Formula; Symmetry; Theory; Remark; Result
NiK₂F₄; I4/mmm, No. 139; vdW-DF-cx; not the ground state; cell volume (Z = 2) 213.8 Å³
BaBO₃; P1, No. 1; OFR2; -; "cell volume 153.1 Å³; number of atoms in the cell 10; volume per atom 15.31 Å³"
CoAg₂NaF₆; Fm-3m, No. 225; r2SCAN+U; -; "cell volume 498.4 Å³; number of atoms in the cell 40"
CoSi₂; C2/m, No. 12; HSE06; -; "cell volume (Z = 4) 146.3 Å³; volume per atom 12.20 Å³"
CuMg₂; Fddd, No. 70; r2SCANh; -; "cell volume 854.4 Å³; number of formula units Z 16"
B₄NP₃; P3m1, No. 156; PBEsol; -; "cell volume 81.38 Å³; number of formula units Z 1"
Ti₂ZrSi; I-4, No. 82; r2SCAN; -; "cell volume 572.8 Å³; number of atoms in the cell 32"
Ni₂CuTa₄; Cmmm, No. 65; EAM (force field); -; "cell volume (Z = 2) 209.1 Å³; volume per atom 14.94 Å³"
Cd₆Eu₁₁Sb₁₂; C2/m, No. 12; r2SCAN+rVV10; -; cell volume (58 atoms) 1749 Å³
Pt₂Ge; Pnma, No. 62; PET-OMat-S (machine-learned potential); -; "cell volume (12 atoms) 192.3 Å³; volume per atom 16.02 Å³"
Pa; I4/mmm, No. 139; r2SCAN; -; cell volume (2 atoms) 48.96 Å³
PtSnTi₂S₈; P2/m, No. 10; r2SCAN+D3(BJ); -; cell volume (Z = 1) 242.3 Å³
In₄N₃P; Pm, No. 6; PET-MAD-S 1.6 (machine-learned potential); -; cell volume (Z = 1) 141.9 Å³
CoCrO₅P; C2/c, No. 15; r2SCAN; -; "cell volume (Z = 4) 343.0 Å³; volume per atom 10.72 Å³"
Na3ReO5; P3121; HSE06; -; "cell volume 362.3 Å³; number of atoms in the cell 27"
Cu₂Sr₃BaAs₂O₂; Pm, No. 6; HSE06; -; "cell volume 221.5 Å³; number of atoms in the cell 10"
Sr₃SiO₅; P4/ncc, No. 130; r2SCAN; -; "cell volume 522.0 Å³; number of formula units Z 4"
AgMg₆Gd; Fm-3m, No. 225; r2SCAN; -; "cell volume 749.4 Å³; number of atoms in the cell 32"
rock-salt ZrC; Fm-3m, No. 225; RPBE; -; "cell volume 106.0 Å³; number of formula units Z 4"
TiMgKCl₆; C2/c, No. 15; r2SCAN+U+rVV10; -; "cell volume 956.5 Å³; number of atoms in the cell 36"
SnCuAg₂; Pm, No. 6; PBEsol; -; cell volume (8 atoms) 134.4 Å³
Pt₃Ta; Pm-3m, No. 221; WC; -; cell volume (4 atoms) 62.05 Å³
cubic double perovskite BiLuBa₂O₆; -; MACE-MPA-0 (machine-learned potential); -; "cell volume 638.3 Å³; number of atoms in the cell 40"
Li₃PSSe₃; Cm, No. 8; PBEsol; -; "cell volume 345.0 Å³; number of formula units Z 2; volume per atom 21.56 Å³"
RhPtMo₂; Pmm2, No. 25; r2SCAN; -; cell volume (Z = 1) 59.13 Å³
Sr₃Na₃As₂Sb; P-62m, No. 189; MACE-MPA-0+D3(BJ) (machine-learned potential); -; "cell volume 246.4 Å³; number of formula units Z 1"
Ga₂In₃As₂Sb₃; R3m, No. 160; r2SCAN; -; cell volume (hexagonal axes, 30 atoms) 907.1 Å³
Th₄C₃; R-3m, No. 166; r2SCAN+D4; -; "cell volume (hexagonal axes) 458.2 Å³; number of formula units Z 3"
Au₃Ti; Fmmm, No. 69; SevenNet-l3i5 (machine-learned potential); -; cell volume (Z = 4) 279.2 Å³
MnSi₄; I4/mmm, No. 139; PET-OMat-S (machine-learned potential); -; "cell volume 147.6 Å³; number of atoms in the cell 10"
ZnPt₃Tb₄; Pmm2, No. 25; r2SCAN; -; cell volume (Z = 1) 179.4 Å³
YLa₂Ge; P4/mmm, No. 123; r2SCAN+SOC; -; "cell volume 111.6 Å³; number of formula units Z 1; volume per atom 27.91 Å³"